Simulation summary

[DFT (r2SCAN)] YCu6Ge2 (P4/mmm): 4d-projected local density of states at the Fermi level per eV per yttrium atom = 0.72, 3d-projected local density of states at the Fermi level per eV per copper atom = 0.11, 4s-projected local density of states at the Fermi level per eV per germanium atom = 0.056, 4p-projected local density of states at the Fermi level per eV per germanium atom = 0.28
[DFT (r2SCAN)] Heusler Rh2LiSi: 4d-projected local density of states at the Fermi level per eV per rhodium atom = 0.31, 3p-projected local density of states at the Fermi level per eV per silicon atom = 0.15
[DFT (r2SCAN)] NiYGe3 (I4mm): 4d-projected local density of states at the Fermi level per eV per yttrium atom = 0.20, 3d-projected local density of states at the Fermi level per eV per nickel atom = 0.19, 4s-projected local density of states at the Fermi level per eV per germanium atom = 0.039, 4p-projected local density of states at the Fermi level per eV per germanium atom = 0.14
[r2SCAN+U] RhNiCaO4 (C2/c): 3d-projected local density of states at the Fermi level per eV per calcium atom = 0.019, 3d-projected local density of states at the Fermi level per eV per nickel atom = 0.062, 4d-projected local density of states at the Fermi level per eV per rhodium atom = 0.45, 2p-projected local density of states at the Fermi level per eV per oxygen atom = 0.10
[DFT (r2SCAN)] BiNi6La12 (Im-3): 5d-projected local density of states at the Fermi level per eV per lanthanum atom = 1.30, 4f-projected local density of states at the Fermi level per eV per lanthanum atom = 0.13, 3d-projected local density of states at the Fermi level per eV per nickel atom = 0.29, 6s-projected local density of states at the Fermi level per eV per bismuth atom = 0.058, 6p-projected local density of states at the Fermi level per eV per bismuth atom = 0.34
[DFT (r2SCAN)] Y6Co2In (Immm): 4d-projected local density of states at the Fermi level per eV per yttrium atom = 0.61, 3d-projected local density of states at the Fermi level per eV per cobalt atom = 0.56, 5s-projected local density of states at the Fermi level per eV per indium atom = 0.023, 5p-projected local density of states at the Fermi level per eV per indium atom = 0.27
[DFT (r2SCAN)] GaAgCaSr (Amm2): 4d-projected local density of states at the Fermi level per eV per strontium atom = 0.79, 3d-projected local density of states at the Fermi level per eV per calcium atom = 0.68, 4d-projected local density of states at the Fermi level per eV per silver atom = 0.058, 4s-projected local density of states at the Fermi level per eV per gallium atom = 0.021, 4p-projected local density of states at the Fermi level per eV per gallium atom = 1.25
[DFT (r2SCAN)] Ir5FeW4 (P4/mmm): 5d-projected local density of states at the Fermi level per eV per tungsten atom = 0.46, 3d-projected local density of states at the Fermi level per eV per iron atom = 0.61, 5d-projected local density of states at the Fermi level per eV per iridium atom = 0.31
[DFT (r2SCAN)] Au2Y6Se3S (C2/m): 4d-projected local density of states at the Fermi level per eV per yttrium atom = 0.69, 5d-projected local density of states at the Fermi level per eV per gold atom = 0.089, 4p-projected local density of states at the Fermi level per eV per selenium atom = 0.085, 3p-projected local density of states at the Fermi level per eV per sulfur atom = 0.047
[DFT (r2SCAN)] SnAu14Pd (Amm2): 4d-projected local density of states at the Fermi level per eV per palladium atom = 0.30, 5d-projected local density of states at the Fermi level per eV per gold atom = 0.089, 5s-projected local density of states at the Fermi level per eV per tin atom = 0.089, 5p-projected local density of states at the Fermi level per eV per tin atom = 0.52
[DFT (r2SCAN)] Sc2RuPdGa4 (Amm2): 3d-projected local density of states at the Fermi level per eV per scandium atom = 0.91, 4d-projected local density of states at the Fermi level per eV per ruthenium atom = 1.13, 4d-projected local density of states at the Fermi level per eV per palladium atom = 0.19, 4s-projected local density of states at the Fermi level per eV per gallium atom = 0.037, 4p-projected local density of states at the Fermi level per eV per gallium atom = 0.38
[r2SCAN+U] RhCuAg2O4 (P2/m): 4d-projected local density of states at the Fermi level per eV per silver atom = 0.066, 3d-projected local density of states at the Fermi level per eV per copper atom = 0.10, 4d-projected local density of states at the Fermi level per eV per rhodium atom = 1.28, 2p-projected local density of states at the Fermi level per eV per oxygen atom = 0.29